DFT results

1. TaVGe in #189: DFT-r2SCAN electrons per atom (filled shells, Ge 4p) 3.1, band centre from the Fermi level (filled shells, Ge 4p) -4.06 eV
2. MnGa2AlS6 in #15: DFT-r2SCAN electrons per atom (filled shells, S 3p) 4.7, band centre from the valence band top (filled shells, S 3p) -3.05 eV
3. K2PbPuTe4 in #10: r²SCAN+rVV10 electrons per atom (filled shells, K 3p) 6.0, band centre from the valence band top (filled shells, K 3p) -13.75 eV, electrons per atom (filled shells, Pb 6s) 1.9, band centre from the valence band top (filled shells, Pb 6s) -6.97 eV, electrons per atom (filled shells, Pb 6p) 1.8, electrons per atom (filled shells, Pu 6d) 2.3
4. KNa2SnF8 in P2/m: DFT-r2SCAN electrons per atom (filled shells, F 2p) 5.6, band centre from the valence band top (filled shells, F 2p) -1.12 eV
5. Sc2Zn2Al in #127: DFT-r2SCAN electrons per atom (filled shells, Sc 3d) 2.0, band centre from the Fermi level (filled shells, Sc 3d) -1.33 eV, electrons per atom (filled shells, Zn 3d) 9.9, band centre from the Fermi level (filled shells, Zn 3d) -7.37 eV, electrons per atom (filled shells, Al 3p) 3.1, band centre from the Fermi level (filled shells, Al 3p) -2.38 eV
6. KSrUBr6 in #163: r²SCAN+U electrons per atom (filled shells, K 3p) 6.0, band centre from the valence band top (filled shells, K 3p) -14.11 eV, electrons per atom (filled shells, U 6d) 1.7, electrons per atom (filled shells, U 5f) 3.2, band centre from the valence band top (filled shells, U 5f) -0.06 eV, electrons per atom (filled shells, Br 4p) 5.5
7. Pt13B2 in P-1: DFT-r2SCAN electrons per atom (filled shells, Pt 5d) 8.9, band centre from the Fermi level (filled shells, Pt 5d) -3.40 eV, electrons per atom (filled shells, B 2p) 2.4, band centre from the Fermi level (filled shells, B 2p) -5.83 eV
8. RbCo(SeO4)2 in P-1: r²SCAN+U electrons per atom (filled shells, Rb 4p) 6.0, band centre from the valence band top (filled shells, Rb 4p) -7.79 eV, electrons per atom (filled shells, Co 3d) 6.7, band centre from the valence band top (filled shells, Co 3d) -4.63 eV, electrons per atom (filled shells, Se 4p) 1.4, band centre from the valence band top (filled shells, Se 4p) -5.24 eV
9. Cu2CrTe4 in I-42m: r²SCAN+rVV10 electrons per atom (filled shells, Te 5p) 4.4, band centre from the Fermi level (filled shells, Te 5p) -2.62 eV
10. ScMgPd4In2 in R-3m: DFT-r2SCAN electrons per atom (filled shells, In 5p) 2.5, band centre from the Fermi level (filled shells, In 5p) -3.12 eV
11. CsGdMnTe3 in #63: r²SCAN+rVV10 electrons per atom (filled shells, Cs 5p) 6.0, band centre from the valence band top (filled shells, Cs 5p) -8.26 eV, electrons per atom (filled shells, Gd 5d) 1.9, electrons per atom (filled shells, Gd 4f) 7.1, band centre from the valence band top (filled shells, Gd 4f) -4.99 eV, electrons per atom (filled shells, Mn 3d) 5.4
12. W2Ga3Al4 in C2/m: DFT-r2SCAN electrons per atom (filled shells, Al 3p) 2.1, band centre from the Fermi level (filled shells, Al 3p) -4.69 eV
13. La6Pd2PtN in #14: DFT-r2SCAN electrons per atom (filled shells, La 5d) 2.0, band centre from the Fermi level (filled shells, La 5d) -1.92 eV, electrons per atom (filled shells, La 4f) 0.2, band centre from the Fermi level (filled shells, La 4f) -2.13 eV, electrons per atom (filled shells, Pd 4d) 9.2, band centre from the Fermi level (filled shells, Pd 4d) -3.32 eV
14. CuAmBr6 in #12: r²SCAN+U+rVV10 electrons per atom (filled shells, Cu 3d) 9.5, band centre from the Fermi level (filled shells, Cu 3d) -3.71 eV, electrons per atom (filled shells, Am 6d) 2.1, electrons per atom (filled shells, Am 5f) 6.2, band centre from the Fermi level (filled shells, Am 5f) -1.45 eV, electrons per atom (filled shells, Br 4p) 5.2
15. W2Mo6Cr in #164: DFT-r2SCAN electrons per atom (filled shells, W 5d) 4.9, band centre from the Fermi level (filled shells, W 5d) -3.09 eV, electrons per atom (filled shells, Mo 4d) 5.2, band centre from the Fermi level (filled shells, Mo 4d) -2.95 eV, electrons per atom (filled shells, Cr 3d) 5.0, band centre from the Fermi level (filled shells, Cr 3d) -2.23 eV
16. Tl3Pb2PaS6 in #12: r²SCAN+rVV10 electrons per atom (filled shells, Tl 6s) 1.9, band centre from the valence band top (filled shells, Tl 6s) -3.90 eV, electrons per atom (filled shells, Tl 6p) 0.9, electrons per atom (filled shells, Pb 6s) 1.9, band centre from the valence band top (filled shells, Pb 6s) -6.39 eV, electrons per atom (filled shells, Pb 6p) 1.5
17. Ba3PdIn in C2/m: DFT-r2SCAN electrons per atom (filled shells, In 5p) 2.9, band centre from the Fermi level (filled shells, In 5p) -0.82 eV
18. AgSeO4 in #2: DFT-r2SCAN electrons per atom (filled shells, Ag 4d) 9.4, band centre from the valence band top (filled shells, Ag 4d) -2.99 eV, electrons per atom (filled shells, Se 4p) 1.4, band centre from the valence band top (filled shells, Se 4p) -6.23 eV, electrons per atom (filled shells, O 2p) 4.8, band centre from the valence band top (filled shells, O 2p) -3.26 eV
19. half-Heusler VCoSb: DFT-r2SCAN electrons per atom (filled shells, Sb 5p) 3.8, band centre from the Fermi level (filled shells, Sb 5p) -4.40 eV
20. C19H18N2O in #2: r²SCAN+rVV10 electrons per atom (filled shells, C 2p) 2.8, band centre from the valence band top (filled shells, C 2p) -5.14 eV, electrons per atom (filled shells, H 1s) 0.7, band centre from the valence band top (filled shells, H 1s) -5.83 eV, electrons per atom (filled shells, O 2p) 4.4, band centre from the valence band top (filled shells, O 2p) -4.95 eV
21. K3PbNp3S8 in #166: r²SCAN+rVV10 electrons per atom (filled shells, Np 5f) 4.0, band centre from the Fermi level (filled shells, Np 5f) -1.22 eV, electrons per atom (filled shells, S 3p) 4.7, band centre from the Fermi level (filled shells, S 3p) -2.85 eV
22. KNa2AuS2 in Pnnm: r²SCAN+rVV10 electrons per atom (filled shells, K 3p) 6.0, band centre from the valence band top (filled shells, K 3p) -13.54 eV, electrons per atom (filled shells, Au 5d) 9.6, band centre from the valence band top (filled shells, Au 5d) -3.06 eV, electrons per atom (filled shells, S 3p) 5.2, band centre from the valence band top (filled shells, S 3p) -1.68 eV
23. Nb3VC2P2 in #156: DFT-r2SCAN electrons per atom (filled shells, Nb 4d) 4.1, electrons per atom (filled shells, V 3d) 3.9, band centre from the Fermi level (filled shells, V 3d) -2.98 eV, electrons per atom (filled shells, C 2p) 3.2, band centre from the Fermi level (filled shells, C 2p) -4.70 eV, electrons per atom (filled shells, P 3p) 3.6
24. Sc4NIBr4 in #12: r²SCAN+rVV10 electrons per atom (filled shells, Br 4p) 5.3, band centre from the Fermi level (filled shells, Br 4p) -5.65 eV